Calculations on Fm-3m Pd(111) on P6/mmm SrPd5(0001) with r2SCAN+rVV10 yield a work of separation of 3.42 J/m², a shortest distance across of 2.71 Å and a contact potential of 0.288 eV.
Calculations on Fm-3m Pt(100) on Pmmn Cu3Sn(021), fit 4 with r2SCAN+rVV10 yield a work of separation of 3.86 J/m², a shortest distance across of 2.50 Å and a contact potential of 1.29 eV.
With r2SCAN+rVV10, we obtain for F-43m BeSe(110) on Pbca HfO2(010), fit 3 a work of separation of 0.659 J/m², a shortest distance across of 1.58 Å and an interface dipole of 0.713 eV.
With r2SCAN+rVV10, we obtain for the tetragonal WSi₂(110)/antifluorite Be₂C(111) interface (remark: this method failed a lab check: work of separation) a work of separation of 1.49 J/m².
With r2SCAN+rVV10, we obtain for R-3m SnSb2Te4(0001) on Fm-3m CaF2(111) a work of separation of 0.208 J/m², a shortest distance across of 3.25 Å and an interface dipole of 0.0320 eV.
With r2SCAN+rVV10, we obtain for the orthorhombic SrCaGe(100)/tetragonal SrAu₂O₄(110) interface a work of separation of 3.42 J/m², a shortest distance across of 2.11 Å and an interface dipole of -2.84 eV.
Calculations on the rock-salt NdTe(100)/cubic LaS(100) interface, fit 2 with r2SCAN+rVV10 yield a work of separation of 0.789 J/m², a shortest distance across of 3.17 Å and a contact potential of 0.922 eV.
With r2SCAN+rVV10, we obtain for the pyrite-type PdAs₂(100)/tetragonal Cu₂WS₄(001) interface (remark: this method failed a lab check: work of separation) a work of separation of 0.32 J/m².
Calculations on Au(001) in contact with fluorite-structured CeO₂(111) with r2SCAN+rVV10 (remark: this method failed a lab check: a work of adhesion's change between two substrates) yield a work of separation of 0.86 J/m², a work of adhesion (at most twice the metal's surface energy) of 0.86 J/m² and a contact angle of 112 degrees.
Calculations on CuPd(110) on B-ended TiB2(0001) (aluminium diboride structure) with r2SCAN+rVV10 yield a work of separation of 4.22 J/m², a work of adhesion (at most twice the metal's surface energy) of 3.90 J/m², a contact angle of 0 degrees and a spacing of 1.85 Å.
Calculations on the cubic Nb₃Sn(100)/tetragonal ZnP₂(001) interface with r2SCAN+rVV10 (remark: this method failed a lab check: work of separation) yield a work of separation of 2.85 J/m².
Calculations on I4/mmm In(101) on P63/mmc Ti2AlN(0001), fit 2 with r2SCAN+rVV10 yield a work of separation of 2.85 J/m², a shortest distance across of 2.76 Å and a contact potential of -0.964 eV.